First-principles data

TiAlC2 (P4/mmm)
functional: r²SCAN
unit cell volume (Z = 1): 40.02 Å³

Cu4SnGe (Cmcm)
functional: r²SCAN
unit cell volume: 345.4 Å³
number of formula units Z: 4

Hf2Ge (I4/mcm)
functional: r²SCAN
volume of the unit cell (12 atoms): 230.3 Å³
volume per atom: 19.19 Å³

InBPAs (P3m1)
functional: GGA-PBEsol
conventional cell volume: 76.28 Å³
number of atoms in the cell: 4
volume per atom: 19.07 Å³

CdI2-type cobalt dioxide
functional: r²SCAN
cell volume: 30.66 Å³
number of formula units Z: 1

CdMg4O5 (I4/mmm)
functional: SevenNet-0 (machine-learned potential)
volume of the conventional unit cell (20 atoms): 213.7 Å³

ScTiP (P4/nmm)
functional: r2SCAN+rVV10
unit cell volume: 99.06 Å³
number of atoms in the cell: 6

Sn2Si6C7Ge (P3m1)
functional: GGA-PBE
cell volume: 208.3 Å³
number of formula units Z: 1

titanium diselenide (P63mc)
functional: DFT-LDA
cell volume V: 123.7 Å³
number of formula units Z: 2

Zr2PdGa8 (P4/mmm)
functional: r²SCAN
volume of the conventional unit cell (Z = 1): 188.9 Å³
volume per atom: 17.17 Å³

simple cubic germanium
functional: MACE-MPA-0 (machine-learned potential)
conventional cell volume: 19.93 Å³
number of atoms in the cell: 1

HfTiB4 (P6/mmm)
functional: LAK
unit cell volume: 56.09 Å³
number of atoms in the cell: 6
volume per atom: 9.348 Å³

NbNi2 (I4/mmm)
functional: GGA-PBEsol
cell volume V (6 atoms): 76.85 Å³
volume per atom: 12.81 Å³

Nb3Co3GeSi2 (P-6)
functional: MACE-MPA-0 (machine-learned potential)
unit-cell volume: 123.8 Å³
number of atoms in the cell: 9

ZrNbN2 (Imma)
functional: MACE-MPA-0 (machine-learned potential)
volume of the conventional unit cell: 371.8 Å³
number of atoms in the cell: 32
volume per atom: 11.62 Å³

Zr3Zn2 (P42/mnm)
functional: GGA-PBE
unit cell volume (20 atoms): 393.2 Å³
volume per atom: 19.66 Å³

HfTaNb4N6 (P3m1)
functional: PET-OMat-S (machine-learned potential)
cell volume V: 133.8 Å³
number of formula units Z: 1

ScAlWO6 (P-31c)
functional: HSE
unit cell volume: 186.9 Å³
number of formula units Z: 2

AgS2 (Pa-3)
functional: r²SCAN
cell volume V: 237.9 Å³
number of formula units Z: 4

SrMgPd2In4 (Amm2)
functional: r²SCAN
volume of the unit cell (Z = 2): 361.3 Å³

ScMo3B8 (P6/mmm)
functional: r²SCAN
unit cell volume (Z = 1): 106.8 Å³
volume per atom: 8.900 Å³

LiCu2O2 (Cmmm)
functional: r²SCAN
conventional cell volume: 193.6 Å³
number of formula units Z: 4

MgVRh2 (Fm-3m)
functional: BLYP
unit cell volume: 239.3 Å³
number of atoms in the cell: 16
volume per atom: 14.96 Å³

Sb3AlNAs3 (Cm)
functional: r²SCAN
remark: doubtful: it relaxed to a cell whose proportions differ from the given one's by over 8%
unit cell volume (16 atoms): 416.8 Å³

Ba3Pd2Zn (Pnma)
functional: r²SCAN
conventional cell volume: 784.6 Å³
number of atoms in the cell: 24

ScAl2Ge (I4/mmm)
functional: r²SCAN
cell volume V: 138.6 Å³
number of atoms in the cell: 8

C6H12Se2 (P-1)
functional: r2SCAN+D3(BJ)-ATM
unit-cell volume (40 atoms): 418.9 Å³

Li2TlNbS4 (I-42m)
functional: r²SCAN
volume of the conventional unit cell: 381.6 Å³
number of formula units Z: 2

MnFeCoPd (P4mm)
functional: GGA-PBEsol
unit-cell volume (Z = 1): 48.43 Å³

Ga4N3As (P3m1)
functional: HSE
unit cell volume: 110.2 Å³
number of atoms in the cell: 8
volume per atom: 13.77 Å³

ZrSiO (P4/nmm)
functional: GGA-PBEsol
unit cell volume: 78.00 Å³
number of formula units Z: 2
volume per atom: 13.00 Å³

K3TlO2 (P-4m2)
functional: r²SCAN
unit-cell volume: 133.0 Å³
number of formula units Z: 1